Calculated properties

[r2SCAN+D3(BJ)] IrTeI in P3m1 (remark: without LO-TO splitting): top zone-centre optical mode = 203 cm-1
[HSE12s] D022 Pd₃Ta in I4/mmm, #139, Mo-on-Pd substitution (site 1 of 2), substitution level 1/27: density of states within about 0.4 eV of the Fermi energy = 0.344 states/eV per atom
[DFT-r2SCAN] CuLi₃B₃O₇ in P1̄, #2: Pugh's ratio B/G = 1.87, compressional wave velocity = 6.14 km/s, transverse sound velocity = 3.43 km/s, mean sound speed = 3.82 km/s, Debye characteristic temperature = 534 K, minimum lattice thermal conductivity κ_min = 1.6 W/(m·K)
[DFT-PBEsol] ZnCd₂Te₃ in Imm2, #44: lowest ω_opt(Γ) (< 0 if imaginary) = 36.21 cm-1, lattice thermal conductivity at room temperature, averaged over x, y and z = 5.362 W/(m·K), Tr(κ_L)/3 at room temperature with zero isotopic mass variance = 5.462 W/(m·K)
[DFT-r2SCAN] MgZnTe2 in Pmc21, +2.4% biaxial strain in the (100) plane, other dimensions held: energy relative to the unstrained structure = 10.84 meV per atom, mean in-plane stress (negative in compression) = 2.206 GPa
[DFT-r2SCAN] Cu₂Ba₃Si₄ in C2/m, #12: 46 component of the elastic stiffness tensor in Voigt notation = -0.1 GPa
[r2SCAN+U] inverse spinel Fe₂MgO₄ in P4₁22, #91: valence-band hole effective mass within the ab plane = 3.8 mₑ, effective mass of holes in the c direction = 5.8 mₑ
[optB88-vdW] NbTaCd₂O₇ in Cm, #8 (remark: doubtful): orientationally averaged effective hole mass (harmonic average) = 1.742 mₑ